Computed values

formula & symmetry & method & result \\
\hline
Cd5Se4S & F222 & PET-MAD-S 1.6+D3(BJ) (machine-learned potential) & conventional cell volume 1105 Å³; number of formula units Z 4 \\
Sn$_{2}$HfMg$_{2}$Se$_{8}$ & #12 & r2SCAN+rVV10 & cell volume V (Z = 2) 645.3 Å³ \\
zinc-blende gallium monophosphide & #216 & PBEsol+D3(BJ) & unit cell volume (8 atoms) 161.0 Å³ \\
stannic sulfide & #227 & HSE06 hybrid DFT & unit cell volume 1129 Å³; number of formula units Z 16 \\